First-principles data

HfTi4N6 (#63) by DFT-r2SCAN -> elastic tensor component C44 142 GPa, elastic tensor component C55 156 GPa, elastic tensor component C66 206 GPa
SnAs (tin arsenide) (#107) by r2SCAN+rVV10 -> elastic tensor component C11 154 GPa, elastic tensor component C12 55.2 GPa, elastic tensor component C13 23.8 GPa, elastic tensor component C33 77.8 GPa, elastic tensor component C44 20.6 GPa, elastic tensor component C66 66.2 GPa
Sc8RuIr2 (#12) by DFT-r2SCAN -> elastic tensor component C11 133 GPa, elastic tensor component C12 73.6 GPa, elastic tensor component C13 66.5 GPa, elastic tensor component C22 150 GPa, elastic tensor component C23 76.8 GPa, elastic tensor component C33 137 GPa
C7H9CoNO7 (#2) by r2SCAN+U+rVV10 -> elastic tensor component C45 -0.2 GPa, elastic tensor component C46 -2.7 GPa, elastic tensor component C56 0.4 GPa
C7H12Ag3N3O6S (#2) by r2SCAN+rVV10 -> elastic tensor component C44 11.0 GPa, elastic tensor component C55 20.0 GPa, elastic tensor component C66 11.8 GPa, elastic tensor component C14 2.4 GPa, elastic tensor component C15 23.4 GPa, elastic tensor component C16 7.9 GPa
Rb2WCl6 (#12) by r2SCAN+U+rVV10 -> elastic tensor component C46 3.8 GPa
AgMn2Te4 (#227) by r2SCAN+rVV10 -> elastic tensor component C11 62.8 GPa, elastic tensor component C12 48.0 GPa, elastic tensor component C44 14.8 GPa
SrMgRh (#62) by DFT-r2SCAN -> elastic tensor component C11 91.5 GPa, elastic tensor component C12 34.2 GPa, elastic tensor component C13 30.9 GPa, elastic tensor component C22 80.0 GPa, elastic tensor component C23 45.4 GPa, elastic tensor component C33 71.4 GPa
Zr3RhPt2Al3 (#189) by DFT-r2SCAN -> elastic tensor component C11 239 GPa, elastic tensor component C12 107 GPa, elastic tensor component C13 152 GPa, elastic tensor component C33 182 GPa, elastic tensor component C44 88.4 GPa
TiW4B6 (#65) by DFT-r2SCAN -> elastic tensor component C44 264 GPa, elastic tensor component C55 266 GPa, elastic tensor component C66 239 GPa
Ag2Fe(BO3)2 (#2) by r2SCAN+U -> elastic tensor component C44 28.9 GPa, elastic tensor component C55 29.7 GPa, elastic tensor component C66 69.4 GPa, elastic tensor component C14 4.4 GPa, elastic tensor component C15 30.1 GPa, elastic tensor component C16 14.6 GPa
FeNi2Ir (#123) by DFT-r2SCAN -> elastic tensor component C11 306 GPa, elastic tensor component C12 217 GPa, elastic tensor component C13 180 GPa, elastic tensor component C33 342 GPa, elastic tensor component C44 149 GPa, elastic tensor component C66 181 GPa
BaNiSi (#64) by DFT-r2SCAN -> elastic tensor component C11 72.8 GPa, elastic tensor component C12 28.8 GPa, elastic tensor component C13 28.2 GPa, elastic tensor component C22 124 GPa, elastic tensor component C23 67.9 GPa, elastic tensor component C33 122 GPa
Ho5Ir2 (#15) by DFT-r2SCAN -> elastic tensor component C11 102 GPa, elastic tensor component C12 58.0 GPa, elastic tensor component C13 58.6 GPa, elastic tensor component C22 105 GPa, elastic tensor component C23 65.2 GPa, elastic tensor component C33 112 GPa
La4SnAsTe2 (#10) by r2SCAN+rVV10 -> elastic tensor component C44 49.4 GPa, elastic tensor component C55 49.0 GPa, elastic tensor component C66 36.0 GPa, elastic tensor component C15 -21.0 GPa, elastic tensor component C25 20.6 GPa, elastic tensor component C35 0.1 GPa
CdC7H2O6·3H2O (#1) by DFT-r2SCAN -> elastic tensor component C44 20.8 GPa, elastic tensor component C55 15.9 GPa, elastic tensor component C66 22.3 GPa, elastic tensor component C14 2.1 GPa, elastic tensor component C15 5.2 GPa, elastic tensor component C16 -23.1 GPa
Rb2BeO2 (#12) by DFT-r2SCAN (remark: elastically unstable) -> elastic tensor component C44 0.6 GPa, elastic tensor component C55 10.0 GPa, elastic tensor component C66 2.5 GPa, elastic tensor component C15 -6.6 GPa, elastic tensor component C25 -0.2 GPa, elastic tensor component C35 -4.1 GPa
Ca3MgIr3 (Cmcm) by DFT-r2SCAN -> elastic tensor component C11 129 GPa, elastic tensor component C12 41.0 GPa, elastic tensor component C13 49.4 GPa, elastic tensor component C22 108 GPa, elastic tensor component C23 63.5 GPa, elastic tensor component C33 137 GPa
NdNi2As2 (I4/mmm) by DFT-r2SCAN -> elastic tensor component C11 218 GPa, elastic tensor component C12 61.1 GPa, elastic tensor component C13 87.6 GPa, elastic tensor component C33 147 GPa, elastic tensor component C44 66.2 GPa, elastic tensor component C66 44.5 GPa
Ca2Mg12Al7 (#147) by DFT-r2SCAN -> elastic tensor component C11 96.0 GPa, elastic tensor component C12 30.9 GPa, elastic tensor component C13 31.5 GPa, elastic tensor component C33 51.8 GPa, elastic tensor component C44 29.9 GPa, elastic tensor component C14 -3.2 GPa
Ni2InSeS2 (#9) by DFT-r2SCAN -> elastic tensor component C46 -11.2 GPa
Rh2ZnGe (Fm-3m) by DFT-r2SCAN -> elastic tensor component C11 293 GPa, elastic tensor component C12 166 GPa, elastic tensor component C44 68.5 GPa
YScWO6 (P-31c) by DFT-r2SCAN -> elastic tensor component C11 303 GPa, elastic tensor component C12 139 GPa, elastic tensor component C13 104 GPa, elastic tensor component C33 177 GPa, elastic tensor component C44 80.9 GPa, elastic tensor component C15 18.9 GPa
Y6NiBr10 (#2) by r2SCAN+rVV10 -> elastic tensor component C24 -0.2 GPa, elastic tensor component C25 -1.2 GPa, elastic tensor component C26 -9.1 GPa, elastic tensor component C34 -10.1 GPa, elastic tensor component C35 -5.7 GPa, elastic tensor component C36 1.4 GPa
Y2CuGa3 (Pmm2) by DFT-r2SCAN -> elastic tensor component C11 89.2 GPa, elastic tensor component C12 61.0 GPa, elastic tensor component C13 56.1 GPa, elastic tensor component C22 181 GPa, elastic tensor component C23 48.1 GPa, elastic tensor component C33 189 GPa
LaAgIn (Imm2) by DFT-r2SCAN -> elastic tensor component C44 21.5 GPa, elastic tensor component C55 37.7 GPa, elastic tensor component C66 17.9 GPa
V3Te (Pm-3n) by DFT-r2SCAN -> elastic tensor component C11 364 GPa, elastic tensor component C12 104 GPa, elastic tensor component C44 93.6 GPa
NaTiF4 (Pbcn) by r2SCAN+U -> elastic tensor component C44 18.6 GPa, elastic tensor component C55 31.2 GPa, elastic tensor component C66 52.2 GPa
Ti4Co2In5 (#10) by DFT-r2SCAN -> elastic tensor component C44 69.9 GPa, elastic tensor component C55 54.7 GPa, elastic tensor component C66 70.6 GPa, elastic tensor component C15 -14.7 GPa, elastic tensor component C25 8.2 GPa, elastic tensor component C35 6.9 GPa
NbVFe2Sb2 (#6) by DFT-r2SCAN -> elastic tensor component C11 213 GPa, elastic tensor component C12 101 GPa, elastic tensor component C13 51.9 GPa, elastic tensor component C22 219 GPa, elastic tensor component C23 52.6 GPa, elastic tensor component C33 264 GPa
MoP2 (molybdenum diphosphide) (#36) by DFT-r2SCAN -> elastic tensor component C44 156 GPa, elastic tensor component C55 154 GPa, elastic tensor component C66 126 GPa
Tm3Pd4Ge4 (Immm) by DFT-r2SCAN -> elastic tensor component C11 203 GPa, elastic tensor component C12 88.6 GPa, elastic tensor component C13 82.8 GPa, elastic tensor component C22 226 GPa, elastic tensor component C23 76.7 GPa, elastic tensor component C33 224 GPa